Computed values

[PBEsol] orthorhombic Ta₄VB₆ (Cmmm, orthorhombic): density of states N(E) averaged over approximately E_F ± 0.4 eV = 0.312 states/eV per atom
[LDA] cubic V₃Co (Pm3̄n, cubic): density of states N(E) averaged over approximately E_F ± 0.4 eV = 1.071 states/eV per atom
[HSE06] cubic Ir₂AuTe₄ (Fd3̄m, cubic): density of states N(E) averaged over approximately E_F ± 0.4 eV = 0.317 states/eV per atom
[PBEsol] orthorhombic HfZr₆In (Amm2, orthorhombic), uniaxial strain ∥ [001]: -1.6%: density of states N(E) averaged over approximately E_F ± 0.4 eV = 1.210 states/eV per atom, energy difference ΔE with respect to the unstrained lattice = 1.688 meV/atom, stress along the uniaxial loading direction (positive for tension) = -1.726 GPa
[r2SCAN] Ti₂InN MAX phase: density of states N(E) averaged over approximately E_F ± 0.4 eV = 0.506 states/eV per atom
[PBEsol] orthorhombic Ta₂VN₃ (Ima2, orthorhombic): density of states N(E) averaged over approximately E_F ± 0.4 eV = 0.253 states/eV per atom, G_Hill = 182.9 GPa, Young's modulus E in the Hill approximation = 458.2 GPa, Poisson's ratio (Voigt–Reuss–Hill average) = 0.253, polycrystalline longitudinal sound velocity = 6.788 km s⁻¹, transverse wave speed c_T in a polycrystalline solid = 3.905 km s⁻¹
[r2SCAN] monoclinic Hf₃Zr₁₃W₂P₁₈ (C2, monoclinic), dopants close together: density of states N(E) averaged over approximately E_F ± 0.4 eV = 0.492 states/eV per atom
[LDA] trigonal SnTeSe (P3m1, trigonal), 1/1 SL: density of states N(E) averaged over approximately E_F ± 0.4 eV = 0.557 states/eV per atom
[r2SCAN+rVV10] V3SnC2 (P63/mmc), on the lattice of V3AlC2: density of states N(E) averaged over approximately E_F ± 0.4 eV = 0.673 states/eV per atom
[AM05] triclinic Mg₃In₂Sn₃ (P1̄, triclinic), Bi_Sn (next to 4 In, 6 Mg and 2 Sn), 1/12 substitution: density of states N(E) averaged over approximately E_F ± 0.4 eV = 0.425 states/eV per atom
[LDA] monoclinic NbMoS₃Se (Cm, monoclinic), Bi_Se (next to 3 Mo), 1/6 substitution: density of states N(E) averaged over approximately E_F ± 0.4 eV = 0.452 states/eV per atom, largest single-site spin moment (m_max) = 0.001 μB
[GFN1-xTB (tight binding)] SnGe11 (Pm): density of states N(E) averaged over approximately E_F ± 0.4 eV = 0.075 states/eV per atom